First-principles data

TaNb₂CuAl₇ (space group Cm) by DFT (PBE) → unit cell volume 352.1 Å³, number of atoms in the cell 22
Pr₂Fe₂O₃S₂ (space group I4/mmm) by DFT (r2SCAN) → cell volume (18 atoms) 288.2 Å³
RbTlIrF6 (space group P-31c) by DFT (r2SCAN) → unit cell volume (18 atoms) 319.5 Å³
Ru₂Cu₂Zn₃Cd (space group Fmmm) by hybrid DFT (HSE06) → conventional cell volume 445.9 Å³, number of formula units Z 4, volume per atom 13.93 Å³
VPb (space group P2₁3) by r²SCAN+SOC → unit cell volume (Z = 4) 152.7 Å³
AlBiSe (space group P2₁/m) by r²SCAN+rVV10 → unit cell volume (6 atoms) 179.4 Å³
Sc₂Se (space group P6₃mc) by DFT (r2SCAN) → unit cell volume 136.1 Å³, number of formula units Z 2
SiSn (space group Cm) by DFT (PBEsol) → volume of the conventional unit cell 319.0 Å³, number of formula units Z 6, volume per atom 26.59 Å³
ordered CdSe₀.₅Te₀.₅ (space group P-4m2) by PET-OMat-S (machine-learned potential) → unit-cell volume (4 atoms) 132.2 Å³
Y₃Si₂ (space group Cmmm) by DFT (r2SCAN) → unit cell volume 245.9 Å³, number of atoms in the cell 10, volume per atom 24.59 Å³
AgAuB2S4 (space group I-4) by DFT (r2SCAN) → volume of the conventional unit cell (16 atoms) 256.8 Å³
ScBiTe₃ (space group P-1) by DFT (r2SCAN) → cell volume (Z = 4) 687.3 Å³
MoSeTe (space group P-6m2) by PBE+D3(BJ) → conventional cell volume 131.0 Å³, number of formula units Z 2
chloromagnesite (MgCl₂) by PBE+D3 → unit-cell volume (hexagonal axes) 203.7 Å³, number of atoms in the cell 9, volume per atom 22.64 Å³
Zr₂CO (space group P4/mmm) by DFT (r2SCAN) → volume of the unit cell 49.99 Å³, number of formula units Z 1
MnN (space group P4/mmm) by DFT (r2SCAN) → unit cell volume (62 atoms) 582.8 Å³, volume per atom 9.400 Å³
In₄PN₃ (space group P-43m) by MACE-MPA-0 (machine-learned potential) → unit cell volume 144.0 Å³, number of atoms in the cell 8, volume per atom 18.01 Å³
YLuSc₂Ta₄O₁₆ (space group C2) by DFT (PBEsol) → unit cell volume 548.1 Å³, number of atoms in the cell 48
Rb₃Na₂IrO₆ (space group C2/m) by DFT (r2SCAN) → conventional cell volume (Z = 2) 374.4 Å³
Ru₆Al₅Ge (space group Cmmm) by PET-MAD-S 1.6 (machine-learned potential) → cell volume 318.0 Å³, number of formula units Z 2
BaCu₂GaSn (space group P4/nmm) by DFT (r2SCAN) → conventional cell volume (10 atoms) 219.8 Å³
Pt₃PdSi₄ (space group Pm) by PET-OMat-S (machine-learned potential) → volume of the conventional unit cell (8 atoms) 122.1 Å³
Pb₂FeTaO₆ (space group Pmm2) by SCAN+rVV10 (remark: not the ground state) → unit cell volume (10 atoms) 130.0 Å³
ScHfFeCo (space group P4mm) by DFT (r2SCAN) → unit-cell volume (4 atoms) 61.48 Å³
PbI₂ (space group Fd-3m) by r²SCAN+rVV10 → unit cell volume 2063 Å³, number of formula units Z 16, volume per atom 42.97 Å³
BaNb₃S₆ (space group P6₃/mcm) by DFT (r2SCAN) → unit cell volume 471.6 Å³, number of formula units Z 2
cubic perovskite CaHfO₃ by MACE-MPA-0 (machine-learned potential) → unit cell volume (Z = 1) 69.06 Å³, volume per atom 13.81 Å³
KLi2Sb (space group R-3m) by DFT (r2SCAN) → volume of the conventional unit cell (hexagonal axes) 333.9 Å³, number of atoms in the cell 12
Hf₃TiTa₄Ge₄ (space group I4mm) by r²SCAN+SOC → unit cell volume 430.3 Å³, number of atoms in the cell 24
double perovskite Cs₂NaYBr₆ by DFT (r2SCAN) → cell volume (Z = 4) 1454 Å³
wurtzite CdS by SevenNet-l3i5+D3(BJ) (machine-learned potential) → unit cell volume (Z = 2) 101.1 Å³, volume per atom 25.28 Å³
MgSeO₃ (space group Pnma) by DFT (r2SCAN) → conventional cell volume 226.4 Å³, number of atoms in the cell 20